Computed values

Formula; Space group; Functional; Remark; Result
WMoC2; #187; r2SCAN; -; conventional cell volume (4 atoms) 41.52 Å³
stannite Ag2ZnSnS4; -; r2SCAN+rVV10; -; "volume of the unit cell 361.0 Å³; number of formula units Z 2; volume per atom 22.56 Å³"
Mg4CuZn; #97; LDA; -; cell volume V (Z = 2) 212.0 Å³
B2Al2NP3; #156; PET-OMat-S (machine-learned potential); -; cell volume (Z = 1) 108.7 Å³
CoPtNi2Si4; #11; PBE; -; "volume of the conventional unit cell 206.6 Å³; number of atoms in the cell 16"
TiGaAl2; #139; r2SCAN; -; unit cell volume (Z = 2) 124.9 Å³
ScBa2NbO6; #123; PBE; -; cell volume V (Z = 1) 143.1 Å³
LaGe2; #191; PET-OMat-S (machine-learned potential); -; volume of the conventional unit cell (3 atoms) 73.30 Å³
Al8C5; #166; r2SCAN; -; volume of the unit cell (hexagonal axes, Z = 3) 465.8 Å³
Al2C; P-3m1; PBEsol; -; "cell volume V 84.72 Å³; number of formula units Z 2"
Cs4LiAg3Ti2Te8; #5; PBEsol; -; "unit-cell volume 1250 Å³; number of formula units Z 2"
cubic GeSe; -; LDA; -; "unit-cell volume 167.8 Å³; number of formula units Z 4"
SrH2Se2; #12; LDA; -; "cell volume V 223.7 Å³; number of atoms in the cell 10"
LiBe2BO4; #121; r2SCAN; -; "unit cell volume 111.0 Å³; number of formula units Z 2"
KSrSb; F-43m; PBEsol; -; volume of the unit cell (Z = 4) 493.1 Å³
dry ice (CO2); -; HSE06+D3; doubtful: two programs disagree under rVV10; "volume of the unit cell 181.7 Å³; number of atoms in the cell 12"